Mn3Co4Ge (I4/mmm) by DFT-r2SCAN → magnetization M 1.6 μB per atom
Na2Mg3Pb2 (P42/mcm) by DFT-r2SCAN → magnetization M 0.0 μB per atom
KNaMnSi4O10 (P-1) by r²SCAN+U → magnetization M 0.0 μB per atom
BaTiP2 (C2/c) by DFT-r2SCAN → magnetization M 0.0 μB per atom
Ag7Sb (P4/mmm) by r²SCAN+rVV10 → magnetization M 0.0 μB per atom
CuHfVO5 (Pnma) by DFT-r2SCAN → magnetization M 0.0 μB per atom
CaSn2P2 (P63/mmc) by r²SCAN+rVV10 → magnetization M 0.0 μB per atom
O3-type sodium chromium disulfide by DFT-r2SCAN (remark: the magnetic order is undecided) → magnetization M 0.8 μB per atom
ordered Sr0.5Ca1.5RuO4 (Iba2) by DFT-r2SCAN → magnetization M 0.3 μB per atom
MgCd3Se4 (P-43m) by DFT-r2SCAN → magnetization M 0.0 μB per atom
Mg2Co3P (R-3m) by DFT-r2SCAN → magnetization M 0.4 μB per atom
Ca2CuIrO6 (C2/m) by r²SCAN+U → magnetization M 0.0 μB per atom
copper(I) hexafluoroantimonate (R-3) by MS0 → magnetization M 0.0 μB per atom
PtCu2P2 (Pc) by r²SCAN+rVV10 → magnetization M 0.0 μB per atom
V5Mo (P-3m1) by DFT-r2SCAN → magnetization M 0.0 μB per atom